| Compound | Symmetry | measured | Functional | Remark | Result |
|---|---|---|---|---|---|
| SrMg2As2 | P-3m1 | - | DFT-r2SCAN | - | D_calc 3.79 g/cm3; signed distance to the hull of all other phases (positive above) -125 meV per atom; cohesive energy 3.35 eV/atom |
| Ge1 Se2 | Pa3̄ | Ge1 Se2 (layered, α-GeS2 type, P21/c): density 4.39 g/cm³ | r2SCAN+rVV10 | - | D_calc 5.146 g/cm3; average nearest-neighbor distance 2.528 angstrom; length of lattice vector a 6.677 angstrom; shortest interatomic distance involving Ge 2.824 angstrom |
| Ag2 Li2 Te4 Y1 | P3̄m1 | - | optB86b-vdW | - | D_calc 5.89 g/cm3; signed distance to the hull of all other phases (positive above) 42 meV per atom; DOS(E_F) 0.40 per eV per atom |
| non-crystalline TaHfSiOx (Ta:Hf:Si = 43:36:21) | - | - | r2SCAN+rVV10 | a learned potential made the glass | material density 7.013 g/cm3; elastic modulus (E) 95.864 GPa; average cation coordination number 5.463; bond length averaged over all bonds 1.957 angstrom; E_form -3.226 eV/atom |
| Np1 S3 Y2 | I4/mmm | - | DFT-r2SCAN | - | D_calc 6.57 g/cm3; signed distance to the hull of all other phases (positive above) 1 meV per atom; cohesive energy 5.78 eV/atom; DOS(E_F) 0.54 per eV per atom |
| ordered Ag₂Te₀.₅S₂.₅ | I4/m | - | r2SCAN+rVV10 | - | D_calc 6.26 g/cm3; signed distance to the hull of all other phases (positive above) 31 meV per atom; cohesive energy 3.10 eV/atom; DOS(E_F) 0.42 per eV per atom |
| non-crystalline Mg-Si-Ti-O-N (cation ratio Mg:Si:Ti = 55:37:8, N/(N+O) = 0.36) | - | - | a learned potential | - | mass density ρ_m 2.927 g/cm3; total atomic number density 84.716 atoms/nm³; average cation coordination number 4.517 |
| MgZrSnO4 | P21/c | - | r2SCAN+rVV10 | - | D_calc 5.11 g/cm3; signed distance to the hull of all other phases (positive above) 105 meV per atom; cohesive energy 6.05 eV/atom |
| Au2 Si1 Y1 | Cmcm | - | DFT-r2SCAN | - | D_calc 11.2 g/cm3 |
| CsAgAuTaTe4 | Ama2 | - | DFT-r2SCAN | - | D_calc 6.40 g/cm3; signed distance to the hull of all other phases (positive above) -2 meV per atom; cohesive energy 3.56 eV/atom |
| Ag2 Hg1 S1 Si1 Te3 | Cm | - | r2SCAN+rVV10 | - | D_calc 6.26 g/cm3; signed distance to the hull of all other phases (positive above) 66 meV per atom; cohesive energy 2.98 eV/atom |
| RePd5Pb | P4/mmm | - | DFT-r2SCAN | - | D_calc 12.71 g/cm3; average nearest-neighbor distance 2.747 angstrom; unit-cell parameter c 8.033 angstrom; average distance from the Pb site to its 8 nearest neighbors 2.858 angstrom |